compound	space group	case	functional	remark	result
Al1 Co1 Pt3 Ti3	C222	-	PBEsol	-	DOS near EF (about ±0.2 eV) 0.716 states/eV per atom
Pd2 Se3	R-3m	under 2 GPa	LDA	-	DOS near EF (about ±0.2 eV) 0.529 states/eV per atom
Ga1 Ge1 Ta2	P63/mmc	-	PBEsol	-	DOS near EF (about ±0.2 eV) 0.519 states/eV per atom
PdPt2Sb2	R-3m	+1% uniaxial strain along [1-100]	r2SCAN	-	DOS near EF (about ±0.2 eV) 0.356 states/eV per atom; strain-induced change in total energy 0.413 meV atom⁻¹; stress along the uniaxial loading direction (positive for tension) 0.653 GPa
Ba1 Si3 Zn1	I-4m2	-	PBEsol	-	DOS near EF (about ±0.2 eV) 0.360 states/eV per atom; polycrystalline shear modulus in the Voigt-Reuss-Hill approximation 40.37 GPa; VRH Young's modulus 101.6 GPa; elastic constant C11 123.6 GPa; elastic constant C12 46.75 GPa; elastic constant C13 41.93 GPa
WPtAg	P4/nmm	-1.2% biaxial strain in the (001) plane	r2SCAN	-	DOS near EF (about ±0.2 eV) 0.445 states/eV per atom; strain-induced change in total energy 5.975 meV atom⁻¹; mean in-plane stress σ∥ (positive = tensile) -4.911 GPa
Co1 La2 Ru3	R-3m	-	BLYP	-	DOS near EF (about ±0.2 eV) 1.106 states/eV per atom; near-EF spin polarization -38.39 %; highest spin magnetic moment among all atomic sites 0.914 μ_B
Mo1 Ta3 W2	P3m1	-	optPBE-vdW	-	DOS near EF (about ±0.2 eV) 0.807 states/eV per atom
Mg2Rh	I4/mmm	-	r2SCAN	-	DOS near EF (about ±0.2 eV) 0.308 states/eV per atom; avg. Fermi velocity vF 7.753 10⁵ m/s
Mg5Pd4Ni	P4/mmm	(110) surface, 8.5 Å film	HISS	doubtful	DOS near EF (about ±0.2 eV) 0.293 states/eV per atom
Nb1 Ni1 Si1	I4/mmm	-	TM	-	DOS near EF (about ±0.2 eV) 0.668 states/eV per atom
MnSeTe	-	sheet	HSE03	-	DOS near EF (about ±0.2 eV) 0.285 states/eV per atom; near-EF spin polarization 69.31 %; highest spin magnetic moment among all atomic sites 3.817 μ_B
Cd1 N1 Zr2	R-3m	in the unit cell of MgZr2N	HSE06	-	DOS near EF (about ±0.2 eV) 0.463 states/eV per atom; avg. Fermi velocity vF 4.432 10⁵ m/s
Pt3 S2 Se2 Te2	P3m1	-1.5% uniaxial strain parallel to [11-20]	LDA	-	DOS near EF (about ±0.2 eV) 0.229 states/eV per atom
SrIn4	I4/mmm	-	PBEsol	-	DOS near EF (about ±0.2 eV) 0.243 states/eV per atom
Ge2 In1 La6	P-62m	-	HSE06	-	DOS near EF (about ±0.2 eV) 0.700 states/eV per atom
PtB	I4/mmm	-	LDA (VWN)	-	DOS near EF (about ±0.2 eV) 0.095 states/eV per atom
Au1 Rh2 Zr1	P4/mmm	in the unit cell of ZrRh2Cu	TM	-	DOS near EF (about ±0.2 eV) 0.725 states/eV per atom; avg. Fermi velocity vF 3.497 10⁵ m/s
Ge2 Ni2 Pd1 Rh1	P4mm	-0.75% uniaxial strain parallel to [100]	LAK	-	DOS near EF (about ±0.2 eV) 0.377 states/eV per atom
B2 Pd2 Pt1	C2	-	PBEsol	-	DOS near EF (about ±0.2 eV) 0.144 states/eV per atom
NiAuCu3In	P3m1	-	HSEsol	-	DOS near EF (about ±0.2 eV) 0.304 states/eV per atom
Al3 Fe2 Hf3 Rh1	P-62m	-	optB86b-vdW	-	DOS near EF (about ±0.2 eV) 0.785 states/eV per atom
anti-CdI2-type dititanium oxide	P-3m1	+2% [1-100] uniaxial strain, lateral dimensions fixed	OFR2	-	DOS near EF (about ±0.2 eV) 0.347 states/eV per atom; avg. Fermi velocity vF 3.956 10⁵ m/s; strain-induced change in total energy 5.396 meV atom⁻¹; stress along the uniaxial loading direction (positive for tension) 6.785 GPa
Pd1 Pt1 Ru1 V1	Pmmm	-	LDA	-	DOS near EF (about ±0.2 eV) 1.012 states/eV per atom; avg. Fermi velocity vF 2.966 10⁵ m/s
Co1 Fe1 Pb1	P63/mmc	-	rev-vdW-DF2+SOC	-	DOS near EF (about ±0.2 eV) 1.243 states/eV per atom; highest spin magnetic moment among all atomic sites 2.700 μ_B; magnitude of the largest atomic orbital magnetic moment 0.110 μ_B
Si3 Sn1	Pm-3m	-	PBEsol	doubtful	DOS near EF (about ±0.2 eV) 0.385 states/eV per atom
Se6 Sn1 Ta1 Ti1	P3m1	+2% biaxial (10-10) strain at constant perpendicular cell length	r2SCAN+D3(BJ)	-	DOS near EF (about ±0.2 eV) 0.341 states/eV per atom; strain-induced change in total energy 5.185 meV atom⁻¹; mean in-plane stress σ∥ (positive = tensile) 1.669 GPa
NbV8Mo	C2/m	-	HSE06	-	DOS near EF (about ±0.2 eV) 1.013 states/eV per atom
Os2Co3Ge	P-3m1	-	BEEF-vdW	-	DOS near EF (about ±0.2 eV) 1.357 states/eV per atom; near-EF spin polarization -34.67 %; highest spin magnetic moment among all atomic sites 0.795 μ_B
Co1 Rh8	I4/mmm	-	r2SCAN	not the ground state	DOS near EF (about ±0.2 eV) 1.358 states/eV per atom; near-EF spin polarization 17.75 %; highest spin magnetic moment among all atomic sites 1.973 μ_B
Ba1 K2 O4 Pt1	I-4m2	+2% equibiaxial strain in (001)	SCAN	-	DOS near EF (about ±0.2 eV) 1.418 states/eV per atom; strain-induced change in total energy 6.942 meV atom⁻¹; mean in-plane stress σ∥ (positive = tensile) 3.323 GPa
B19 TiAu	Pmma	-	r2SCAN+SOC	doubtful: the average over energy may be far from the value at the Fermi level itself, and can even change the other way	DOS near EF (about ±0.2 eV) 0.733 states/eV per atom